Simulation summary

formula & symmetry & functional & remark & result \\
\hline
orthorhombic BaPbSn$_2$O$_6$ & #38 & DFT-r2SCAN & doubtful & volume of the unit cell (Z = 2) 279.7 Å³ \\
Ba2GeTe3 & P-3m1 & SevenNet-0 (machine-learned potential) & - & volume of the conventional unit cell (Z = 2) 451.3 Å³ \\
monoclinic Ga(NH$_3$)$_3$F$_3$ & #14 & r2SCAN+rVV10 & - & unit-cell volume 489.0 Å³; number of atoms in the cell 64 \\
NaLiTa2O4 & P-3m1 & DFT-PBE & - & volume of the conventional unit cell (8 atoms) 83.62 Å³ \\
cubic LiTaRu$_2$ & #225 & MACE-MPA-0 (machine-learned potential) & - & conventional cell volume (Z = 4) 230.1 Å³ \\
rhombohedral Sr$_2$FeAuO$_6$ & #148 & DFT-PBEsol & not the ground state; doubtful & unit cell volume (hexagonal axes, 30 atoms) 360.5 Å³; volume per atom 12.02 Å³ \\
L12 Pt3Ga & Pm-3m & DFT-HSE06 & - & volume of the conventional unit cell 59.28 Å³; number of formula units Z 1 \\
tetragonal AuAlS$_2$ & #84 & DFT-r2SCAN & - & unit cell volume 213.7 Å³; number of formula units Z 2 \\
cubic xenon & #225 & DFT (LDA) & - & unit cell volume (4 atoms) 200.3 Å³ \\
Ba4Sc4AsP3 & I4mm & MACE-MPA-0 (machine-learned potential) & - & unit-cell volume (24 atoms) 783.5 Å³ \\
rhombohedral InSbSTe$_2$ & #160 & PET-OMat-S+D3(BJ) (machine-learned potential) & - & unit cell volume (hexagonal axes) 425.5 Å³; number of atoms in the cell 15 \\
Li2TaNbO6 & C2 & MACE-MPA-0+D3(BJ) (machine-learned potential) & - & cell volume 239.2 Å³; number of formula units Z 2; volume per atom 11.96 Å³ \\
rhombohedral Tl$_2$SrCr$_2$O$_8$ & #166 & DFT-r2SCAN & - & unit cell volume (hexagonal axes) 615.4 Å³; number of formula units Z 3; volume per atom 15.78 Å³ \\
tetragonal RaPd$_2$P$_4$ & #139 & DFT-r2SCAN & - & cell volume (14 atoms) 285.5 Å³ \\
monoclinic Ge$_4$SeTe$_3$ & #13 & PET-OMat-S (machine-learned potential) & - & volume of the unit cell 433.9 Å³; number of formula units Z 2; volume per atom 27.12 Å³ \\
rhombohedral Pb$_3$Ge$_4$S$_3$Se$_4$ & #160 & BEEF-vdW & - & volume of the unit cell (hexagonal axes, Z = 3) 1106 Å³ \\
monoclinic HfTa$_3$Si$_3$Ge & #6 & MACE-MPA-0 (machine-learned potential) & - & unit cell volume (Z = 1) 127.3 Å³ \\
Sc6CuTeSe & P-62m & DFT-PBEsol & - & volume of the conventional unit cell (Z = 2) 362.9 Å³ \\
tetragonal BaYCuCoO$_5$ & #129 & DFT-r2SCAN & - & unit-cell volume (Z = 2) 225.2 Å³; volume per atom 12.51 Å³ \\
monoclinic KZnSbBr$_2$Cl$_4$ & #5 & DFT-HSE06 & - & cell volume 568.5 Å³; number of formula units Z 2 \\
rhombohedral Er$_2$Rh$_3$Ge & #166 & DFT-r2SCAN & - & cell volume V (hexagonal axes, Z = 3) 310.9 Å³ \\
tetragonal Al$_2$PAs & #122 & SCAN & - & cell volume V 345.7 Å³; number of formula units Z 4 \\
trigonal NaLiZrF$_6$ & #149 & DFT (LDA) & - & conventional cell volume 104.6 Å³; number of formula units Z 1; volume per atom 11.63 Å³ \\
tetragonal Ti$_4$Cr$_2$InSn & #115 & DFT-r2SCAN & - & conventional cell volume (Z = 1) 139.5 Å³ \\
triclinic Rb$_3$As$_7$ & #1 & r2SCAN+rVV10 & - & unit-cell volume 352.7 Å³; number of formula units Z 1 \\
monoclinic NaAg$_2$VS$_3$Se & #8 & DFT-r2SCAN & - & cell volume (16 atoms) 498.5 Å³ \\
wurtzite beryllium oxide & #186 & r2SCAN+rVV10 & - & volume of the unit cell 27.28 Å³; number of atoms in the cell 4 \\
monoclinic ordered Ta$_{0.5}$Nb$_{1.5}$AsN & #8 & DFT-PBEsol & - & unit cell volume (16 atoms) 220.5 Å³ \\
cubic Pt$_3$Au & #221 & DFT-r2SCAN & - & unit cell volume (4 atoms) 63.33 Å³; volume per atom 15.83 Å³ \\
monoclinic ordered BaSn$_{0.75}$Ge$_{2.25}$ & #8 & PET-OMat-S (machine-learned potential) & - & unit cell volume (32 atoms) 870.5 Å³ \\
rhombohedral In$_3$Al$_2$P$_5$ & #166 & DFT-r2SCAN & - & unit-cell volume (hexagonal axes) 565.2 Å³; number of formula units Z 3 \\
tetragonal NiCr$_2$PaO$_8$ & #119 & r2SCAN+U & - & unit cell volume 299.0 Å³; number of formula units Z 2; volume per atom 12.46 Å³ \\